Simulation summary

Crystal & Symmetry & Functional & Remark & Result \\
\hline
Al4GaP5 & I-4 & DFT (r2SCAN) & - & volume of the unit cell 408.9 Å³; number of formula units Z 2 \\
La2BeO4 & Pnma & DFT (r2SCAN) & - & volume of the unit cell 419.4 Å³; number of formula units Z 4 \\
MnInBr3 & Pnma & r2SCAN+U & - & volume of the unit cell 594.6 Å³; number of atoms in the cell 20; volume per atom 29.73 Å³ \\
BeCN2 & P4_2/mmc & hybrid DFT (HSE06) & - & volume of the unit cell (Z = 2) 75.60 Å³ \\
Li2ZnGeS4 & I-42m & PET-MAD-S 1.6 (machine-learned potential) & - & volume of the unit cell (Z = 2) 315.8 Å³ \\
YScInN3 & Imm2 & DFT (PBEsol) & - & volume of the unit cell 152.2 Å³; number of formula units Z 2 \\
TiMoS4 & Cm & GFN1-xTB (tight binding) & doubtful: it relaxed to a cell whose proportions differ from the given one's by over 8% & volume of the unit cell 209.5 Å³; number of formula units Z 2 \\
SrMg2Y & P4/mmm & vdW-DF3-opt2 & - & volume of the unit cell 122.7 Å³; number of formula units Z 1 \\
InGaAl2S6 & Pm & MACE-MPA-0 (machine-learned potential) & - & volume of the unit cell (10 atoms) 243.7 Å³ \\
ZnCuAg3 & Cm & PET-MAD-S 1.6 (machine-learned potential) & - & volume of the unit cell (Z = 6) 465.0 Å³ \\
MnCoAs & Pnma & DFT (r2SCAN) & - & volume of the unit cell 159.4 Å³; number of atoms in the cell 12 \\
In2PAs & Pmc2_1 & PBEsol+D3(BJ) & - & volume of the unit cell 207.0 Å³; number of formula units Z 2 \\
Sc4RhCu3 & P4/mmm & DFT (PBEsol) & - & volume of the unit cell 131.6 Å³; number of atoms in the cell 8; volume per atom 16.45 Å³ \\
Ba2MnF6 & Fm-3m & DFT (PBE) & - & volume of the unit cell (36 atoms) 578.9 Å³ \\
Sr2SeI2 & R-3m & BEEF-vdW & - & volume of the unit cell (hexagonal axes, Z = 3) 629.7 Å³ \\
KBaBi & P-62m & r2SCAN+rVV10 & - & volume of the unit cell 377.8 Å³; number of atoms in the cell 9 \\
AgCd2OH3 & P4/mmm & DFT (PBEsol) & - & volume of the unit cell (Z = 1) 91.25 Å³ \\
Tl2O3 & Ia-3 & r2SCAN+D4 & - & volume of the unit cell 1183 Å³; number of atoms in the cell 80 \\
ordered Hf2CoAs0.5P0.5 & Pm & DFT (r2SCAN) & - & volume of the unit cell (8 atoms) 132.2 Å³ \\
Sr2CuInO3S & P4/nmm & hybrid DFT (HSE06) & - & volume of the unit cell 260.3 Å³; number of atoms in the cell 16 \\
ordered Cd0.5Hg0.5BiAs & Pm & DFT (PBEsol) & - & volume of the unit cell 155.2 Å³; number of atoms in the cell 6; volume per atom 25.87 Å³ \\
InPt & Pm-3m & DFT (r2SCAN) & - & volume of the unit cell (2 atoms) 35.52 Å³ \\
Mg2CuAlS4 & I-42m & DFT (r2SCAN) & - & volume of the unit cell (16 atoms) 326.4 Å³ \\
MgZnTe2 & P3m1 & PET-OMAD-S (machine-learned potential) & - & volume of the unit cell 122.5 Å³; number of formula units Z 1 \\